formula & symmetry & theory & result \\
\hline
marcasite-type RuSb₂ & - & DFT-HSE06 & unit cell volume (6 atoms) 126.1 Å³ \\
MgTiGa₂ & P4/mmm & MS2 & volume of the unit cell (Z = 1) 64.65 Å³ \\
Na₂ZnSiTe₄ & I-4 & SCAN+rVV10 & cell volume V (Z = 2) 509.0 Å³ \\
bcc Ag & - & DFT-PBEsol & unit cell volume (2 atoms) 33.55 Å³ \\
Ca3Cd2Ge4 & C2/m & SevenNet-0 (machine-learned potential) & unit-cell volume 431.7 Å³; number of atoms in the cell 18 \\
α-Dy & - & BEEF-vdW & unit-cell volume (2 atoms) 63.54 Å³ \\
PbZrO₃ & Imma & DFT-PBEsol & volume of the unit cell (20 atoms) 279.0 Å³ \\
CaWO₃ & Imma & DFT-r2SCAN & conventional cell volume 240.2 Å³; number of atoms in the cell 20 \\